DFT results

When distrontium divanadate (C2/m) is calculated with DFT-r2SCAN, the Fröhlich α (holes) is 5.81 and the effective longitudinal optical phonon frequency is 54 meV.